Simulation summary

With DFT-r2SCAN, we obtain for CsGeFBr2 in P21/m a unit cell volume (Z = 2) of 302.4 Å³.
Calculations on YU2Ni9 in R-3m with DFT-r2SCAN yield a volume of the conventional unit cell (hexagonal axes) of 496.1 Å³, a number of atoms in the cell of 36 and a volume per atom of 13.78 Å³.